Calculated properties

We ran r2SCAN with HSE06 band edges on As vacancy in CdAsP (I212121) and found that its (+/0) donor level above the valence band is 1.13 eV and its (+/0) donor level below the conduction band is 0.02 eV.